Computed values

BiLuSe3 (space group C2/m, No. 12) was studied in vdW-DF3-opt2, where its net magnetic moment equals 0.00 μB/formula unit.
Within r2SCAN+rVV10, LiNaS (space group P6_3/mmc, No. 194) is found to have a total magnetic moment of 0.00 μB per formula unit.
Within r2SCAN+rVV10, GaPd2Ba6 (space group Fmmm, No. 69) is found to have a magnetic moment of 0.00 μB per formula unit.
CrPoBr (space group P3m1, No. 156) was studied in r2SCAN+rVV10, where its magnetic moment per formula unit equals 3.0 μB.
Ni2AsO4F (space group I4_1/amd, No. 141) was studied in r2SCAN+U, where its net magnetic moment per formula unit equals 0.00 μB.
AgCd (space group Immm) was studied in r2SCAN meta-GGA, where its net moment equals 0.00 μB per formula unit.
Within r2SCAN meta-GGA, Zn3Be14Cu6Sc6 (space group R-3m, No. 166) is found to have a magnetic moment of 0.00 μB per formula unit.
AlNi6Mn (space group P4/mmm, No. 123) was studied in revPBE, where its total magnetic moment equals 5.37 μB/formula unit.
chromium(II) orthosilicate (space group Fddd, No. 70) was studied in DFT-LDA, where its total magnetic moment equals 0.00 μB per formula unit.
Within r2SCAN meta-GGA, K2Nb5O9 (space group P4/mmm) is found to have a total magnetic moment of 0.00 μB/formula unit.
MnScGe (space group P-62m, No. 189) was studied in r2SCAN meta-GGA, where its net magnetic moment equals 0.00 μB per formula unit.
IrTiSi (space group Pnma, No. 62) was studied in r2SCAN meta-GGA, where its total magnetic moment per formula unit equals 0.00 μB.
CdMg11O12 (space group P4/mmm, No. 123) was studied in HSE06 hybrid DFT, where its total spin moment equals 0.00 μB/formula unit.
CoTiNbSi2 (space group I-4m2, No. 119) was studied in DFT (PBE) (remark: another spin order may be lower), where its total magnetic moment equals 1.35 μB per formula unit.
Within r2SCAN meta-GGA, CuKRb4O3 (space group Immm, No. 71) is found to have a net magnetic moment per formula unit of 0.00 μB.
Within r2SCAN+rVV10, Sr2Fe2O5 (space group I4/mmm) is found to have a total magnetic moment of 10.00 μB/formula unit.